DFT results

With r²SCAN, we obtain for Rb2KTlF4 (space group P2/m) an EFG tensor eigenvalue Vzz for K of 0.59 ×10²¹ V/m², an asymmetry parameter of the electric field gradient at K of 0.14, an absolute value of the nuclear quadrupole coupling constant of potassium of 0.855 MHz, a highest-frequency K NQR line of 0.429 MHz, an EFG tensor eigenvalue Vzz for Tl of 2.24 ×10²¹ V/m² and an asymmetry parameter of the electric field gradient at Tl of 0.73. With r2SCAN+D4, we obtain for PaGeTe (space group P4/nmm) a largest site-resolved magnetic moment of 0.62 μB, a magnetisation μ0M of 0.00 T, an absolute DOS spin polarization at EF of 0.00 % and an energy of the lowest non-ferromagnetic order relative to the ferromagnetic state of -16 meV per magnetic atom. With r²SCAN, we obtain for RbNpTaO6 (space group Imma) a magnetic moment per atom of 0.00 μB/atom. Calculations on D03 V3Ga (ISPIN = 1) with r²SCAN yield a volume per atom of 13.4 A^3/atom. With r²SCAN, we obtain for TaMoRh6 (space group P4/mmm) a plasma frequency ωp of 5.23 eV, a √⟨v_F²⟩ of 5.15 ×10⁵ m/s, a bulk resistivity × electron mean free path of 9.85 ×10⁻¹⁶ Ω m², a minimum plasma frequency of 5.01 eV, a maximum plasma frequency of 5.33 eV and a product of resistivity and electron mean free path along the most favourable axis of 9.58 ×10⁻¹⁶ Ω m². With r2SCAN with HSE06 band edges, we obtain for Ge_N in chalcopyrite BeGeN2 (equilibrated with the crystal's decomposition phases) a formation energy at the VBM for charge state +3 of 2.73 eV, a formation energy at the VBM for charge state +2 of 3.60 eV, a formation energy at the VBM for charge state +1 of 4.78 eV, a formation energy at the VBM for charge state 0 of 6.73 eV and a formation energy at the VBM for charge state -1 of 9.72 eV. With r2SCAN+rVV10, we obtain for C12H14Br2CdN2 (space group P21/c) a m*_DOS (electrons) of 4.8 m₀, an effective DOS Nc (T = 300 K) of 2.7e+20 per cm³, a CB1–CB2 separation of 0.00 eV, an effective mass of holes of 1.3 m₀, a valence-band density-of-states effective mass of 4.6 m₀ and an effective valence band density of states (300 K) of 2.5e+20 per cm³. Calculations on DyZn2 (space group Imma) with r²SCAN yield a worst-axis ρ0λ of 17.1 ×10⁻¹⁶ Ω m². With r²SCAN, we obtain for Sr2CuZn7 (space group P-4m2) an EFG tensor eigenvalue Vzz for Sr of -0.59 ×10²¹ V/m², an asymmetry parameter of the electric field gradient at Sr of 0.01, an absolute value of the nuclear quadrupole coupling constant of strontium of 4.37 MHz, a highest-frequency Sr NQR line of 0.728 MHz, an EFG tensor eigenvalue Vzz for Cu of 3.30 ×10²¹ V/m² and an asymmetry parameter of the electric field gradient at Cu of 0.00. With PBEsol, we obtain for Zr3IrNi2Zn3(10-10) surface (space group P-62m) (6.1 Å slab) an E_vac − EF of 3.80 eV. With r²SCAN, we obtain for Au4GaSn2Sb (space group P2/m) a plasma frequency ωp of 8.48 eV, a √⟨v_F²⟩ of 11.8 ×10⁵ m/s, a bulk resistivity × electron mean free path of 8.57 ×10⁻¹⁶ Ω m², a minimum plasma frequency of 7.99 eV, a maximum plasma frequency of 8.80 eV and a product of resistivity and electron mean free path along the most favourable axis of 7.82 ×10⁻¹⁶ Ω m². With optB88-vdW, we obtain for a (10-10) film of TiV2 (about 13 Å thick, with Nb for the outermost V) a density of states N(E) averaged over approximately EF ± 0.2 eV of 1.599 states/eV per atom. With r²SCAN, we obtain for Y4CuAg3 (space group P4/mmm) a lightness in the CIE L*a*b* color space of 70, a CIELAB a* of 7, a yellowness (b*) of 7 and a colour coordinate C* (CIELAB) of 10. With optB88-vdW, we obtain for Hg substituting for In in InAlB4N6 (space group P3m1) (1 in 4) a calculated HOMO-LUMO gap of 0.000 eV. Calculations on cubic ZnTe(100) covered by hexagonal TaB2(10-12), fit 2 with r2SCAN+rVV10 yield a minimum distance across the interface d_min of 2.42 angstrom and an interface dipole of 0.266 eV. Calculations on BaCdGeSe4 (space group Ama2) with r2SCAN+rVV10 shifted to the HSE06 gap yield a refractive index along the a axis at 589 nm of 2.48, a nb(589 nm) of 2.54 and a n (E ∥ c, λ = 589 nm) of 2.67. With r²SCAN, we obtain for HfNiPd (space group Amm2) a total DOS at the Fermi energy calculated with SOC of 0.42 per eV per atom. Calculations on NpPt3 (space group P63/mmc) with r²SCAN yield a total DOS at the Fermi energy calculated with SOC of 0.42 per eV per atom. With r2SCAN+rVV10, we obtain for Sr2ZnAsP (space group Cmc21) a B0 of 51 GPa. Calculations on Na2Te2O7 (space group Imma) with r²SCAN yield a conduction-band effective mass of 0.46 m₀. Calculations on TlUTe2Br (space group P21/m) with r2SCAN+rVV10 yield a magnetic moment at the U site of 2.01 μB and a magnetic moment at the Br site of -0.04 μB. Calculations on SrCF (space group C2/m) with r²SCAN yield a heat of formation of -2.18 eV atom⁻¹. Calculations on Ni_Ir in LaIrAl2 (space group R3m) (sublattice concentration 1/16) with PBEsol yield an energy of substitution of 0.97 eV. With PET-OMAD-S (machine-learned potential), we obtain for LuNbN2 (space group P63/mmc) a c44 of 171.5 GPa, a Poisson's ratio from the Hill-averaged bulk and shear moduli of 0.200, a longitudinal sound speed in the polycrystalline material of 6.426 km/s, a S-wave velocity of the polycrystalline material of 3.934 km/s and an elastic-constant Debye temperature TD of 576.3 K.